{"compound": "spinel magnesium gallate(110)", "system": "outermost layer a half layer of Ga, subsurface O, from the bulk band edges", "method": "DFT (r2SCAN)", "surface IP [eV]": 7.06}
{"compound": "Y4PS3", "space_group": "I4/mmm", "method": "DFT (r2SCAN)", "Y 4d partial density of states at the Fermi level per eV per Y atom": 0.62, "P 3p partial density of states at the Fermi level per eV per P atom": 0.084, "S 3p partial density of states at the Fermi level per eV per S atom": 0.064}
{"compound": "Li2BaCrO4", "space_group": "I-42m", "method": "OFR2", "E_f [eV/atom]": -2.27}
{"compound": "corundum-type vanadium sesquioxide", "method": "r2SCANh", "theoretical Eg [eV]": 1.40, "experiment": "V2O3 (phase not stated): band gap 0.6 eV (approximate, insulating phase below about 150 K)"}
{"compound": "ZnSnF6", "space_group": "R-3", "system": "Zn vacancy", "method": "hybrid DFT (HSE06)", "remark": "further charges may be stable", "(0/2-) transition level above the valence band [eV]": 1.73, "(0/2-) transition level below the conduction band [eV]": 4.63}
{"compound": "SrSnO3/Na0.5Ag0.5TaO3 (substrate: AgTaO3(001))", "method": "a dielectric-dependent hybrid+SOC", "remark": "this method failed a lab check: barrier for electrons", "conduction band offset (Na0.5Ag0.5TaO3 relative to SrSnO3) [eV]": -0.0342}
{"compound": "Sc2C3N6", "space_group": "R-3c", "method": "hybrid DFT (HSE06)", "theoretical Eg [eV]": 4.71}
{"compound": "LaInSe2", "space_group": "Amm2", "method": "r2SCAN+rVV10", "4p orbital population per Se atom (occupied states)": 4.5, "selenium 4p band centre (filled states only, valence band top at zero) [eV]": -3.66}
{"compound": "BiCrTiO6", "space_group": "P4_2nm", "method": "r2SCAN+U", "average on-site force constant of Bi [N/m]": 437, "average on-site force constant of Cr [N/m]": 328, "average on-site force constant of Ti [N/m]": 265, "average on-site force constant of O [N/m]": 204}
{"compound": "Sc3RhPt3", "space_group": "R-3", "method": "DFT (r2SCAN)", "Sc 3d partial density of states at the Fermi level per eV per Sc atom": 0.46, "Rh 4d partial density of states at the Fermi level per eV per Rh atom": 0.40, "Pt 5d partial density of states at the Fermi level per eV per Pt atom": 0.16}
{"compound": "M'-type thulium tantalate", "method": "DFT (r2SCAN)", "isochoric specific heat capacity (298 K) [J/(g K)]": 0.273}
{"compound": "W4PdSi5", "space_group": "P4/mmm", "method": "DFT (PBEsol)", "C33 [GPa]": 323.1, "C44 [GPa]": 28.35, "polycrystalline Poisson's ratio ν (Hill average)": 0.407, "speed of sound (longitudinal, polycrystalline) [km s⁻¹]": 4.948, "transverse sound velocity vt of the polycrystalline aggregate [km s⁻¹]": 1.960, "ΘD (elastic) [K]": 275.1}
{"compound": "MgSc2HfO6", "space_group": "R3", "method": "hybrid DFT (HSE06)", "optical permittivity ε_opt": 3.81, "refractive index n": 1.95, "Δn": 0.054, "normal-incidence reflectivity from ε∞": 0.104, "high-frequency polarizability α∞ [Å³ per formula unit]": 13.4}
{"compound": "SbInSe2", "space_group": "Cm", "method": "RPA@r2SCAN", "E_f [eV/atom]": -0.28}
{"compound": "NTe2O7", "space_group": "Pnma", "method": "r2SCAN+rVV10", "EFG tensor eigenvalue Vzz for N [×10²¹ V/m²]": 0.57, "EFG asymmetry parameter η at the N site": 0.68, "N quadrupolar coupling constant CQ (absolute value) [MHz]": 0.281, "highest-frequency N NQR line [MHz]": 0.259, "EFG tensor eigenvalue Vzz for Te [×10²¹ V/m²]": -42.3, "EFG asymmetry parameter η at the Te site": 0.25}
{"compound": "MgHg4S3Se2", "space_group": "R3m", "method": "DFT (r2SCAN)", "incompressibility [GPa]": 55}
{"compound": "HgOs2F11", "space_group": "C2/m", "method": "DFT (r2SCAN)", "mean Bader charge on mercury atoms [e]": 0.93, "mean Bader charge on osmium atoms [e]": 2.74, "mean Bader charge on fluorine atoms [e]": -0.58}
{"compound": "HgBeS2(102)", "space_group": "I-42d", "system": "outermost layer S, subsurface Hg2Be2S2, from the bulk band edges", "method": "hybrid DFT (HSE06)", "conduction band minimum below the vacuum level [eV]": 4.13}
{"compound": "Y5RhIn2", "space_group": "Pbam", "method": "DFT (r2SCAN)", "average QTAIM atomic volume of Y [Å^3]": 19.1, "average QTAIM atomic volume of Rh [Å^3]": 39.1, "average QTAIM atomic volume of In [Å^3]": 41.8}
{"compound": "wurtzite-derived Mg2SbN3(001)", "space_group": "Cmc2_1", "method": "DFT (r2SCAN)", "remark": "may be polar", "surface energy σ [J/m2]": 1.68}
{"compound": "Ti4MoC5", "space_group": "R-3m", "method": "DFT (r2SCAN)", "volume [Å^3/atom]": 10.2}
{"compound": "ZrRu3Al2", "space_group": "P4/mmm", "method": "DFT (r2SCAN)", "incompressibility [GPa]": 206}
{"compound": "Ba2AgSn", "space_group": "Fm-3m", "method": "DFT (r2SCAN)", "nearest-neighbour Ba–Ag distance [Å]": 3.62, "nearest-neighbour Ba–Sn distance [Å]": 3.62}
{"compound": "CdAlGaSe3Te", "space_group": "P1", "method": "DFT (PBEsol)", "volume [Å^3/atom]": 26.9}